Within r2SCAN, SnSrNa₂S₄ (I4̄2m, #121) is found to have a unit cell volume (Z = 2) of 406.3 Å³ and a volume per atom of 25.39 Å³.
Al₄HgAs₄Se (R3m, #160) was studied in HSE06, where its unit cell volume (hexagonal axes) equals 719.2 Å³, its number of atoms in the cell equals 30 and its volume per atom equals 23.97 Å³.
Nd₂ONBr (P3m1, #156) was studied in r2SCAN, where its unit cell volume equals 104.8 Å³, its number of formula units Z equals 1 and its volume per atom equals 20.96 Å³.
Within r2SCAN, Hf₂Ca₃Se₇ (I4/mmm, #139) is found to have a unit cell volume of 657.5 Å³ and a number of atoms in the cell of 24.
Within PBEsol, NiMn₄InSe₈ (F4̄3m, #216) is found to have a unit cell volume (56 atoms) of 1139 Å³.
Tl₃AlAu₄Ti₄ (P4̄3m, #215) was studied in r2SCAN, where its unit cell volume (12 atoms) equals 247.7 Å³.
Within PBEsol, PbCsI₃ (Pm3̄m, #221) is found to have a unit cell volume (5 atoms) of 243.2 Å³ and a volume per atom of 48.64 Å³.
Within r2SCAN+U+rVV10, Cu₃O₄ (P1̄, #2) is found to have a unit cell volume of 83.58 Å³, a number of formula units Z of 1 and a volume per atom of 11.94 Å³.
Within MACE-MPA-0 (machine-learned potential), Sn₄PtNiFe₂V₄ (I4̄, #82) is found to have a unit cell volume (Z = 2) of 417.2 Å³.
antifluorite Rb₂S was studied in AM05, where its unit cell volume equals 474.6 Å³, its number of formula units Z equals 4 and its volume per atom equals 39.55 Å³.
InBAl₃Sb₅ (Imm2, #44) was studied in r2SCAN, where its unit cell volume (Z = 2) equals 562.7 Å³.
PtMo₃Ta₄ (Pmmm, #47) was studied in SCAN+rVV10, where its unit cell volume (8 atoms) equals 130.1 Å³.
Within rev-vdW-DF2, Pt₂HfSe₆ (C2/m, #12) is found to have a unit cell volume of 420.4 Å³ and a number of formula units Z of 2.
Within r2SCAN, InCuAu₄ (F4̄3m, #216) is found to have a unit cell volume of 459.0 Å³ and a number of atoms in the cell of 24.
Within r2SCAN+rVV10, Pb₂HfMgO₆ (F4̄3m, #216) is found to have a unit cell volume (Z = 4) of 564.3 Å³ and a volume per atom of 14.11 Å³.
AgBaPSe₄ (I4̄, #82) was studied in SevenNet-0 (machine-learned potential), where its unit cell volume equals 465.0 Å³ and its number of formula units Z equals 2.